Calculated properties

orthorhombic nickel iron oxide (Ni₂FeO₄) (No. 74) was studied in r2SCAN meta-GGA, where its unit cell volume equals 280.0 Å³, its number of formula units Z equals 4 and its volume per atom equals 10.00 Å³.

tetragonal lanthanum titanium germanide (LaTi₂Ge₄) (No. 139) was studied in r2SCAN meta-GGA, where its unit cell volume equals 261.2 Å³ and its number of formula units Z equals 2.

Within PET-OMat-S+D3(BJ) (machine-learned potential), PtS2 (P-3m1) is found to have a unit cell volume of 51.75 Å³, a number of atoms in the cell of 3 and a volume per atom of 17.25 Å³.

Within MACE-MPA-0 (machine-learned potential), monoclinic zirconium molybdenum nitride (Zr₂MoN₃) (No. 12) is found to have a unit cell volume of 277.5 Å³ and a number of atoms in the cell of 24.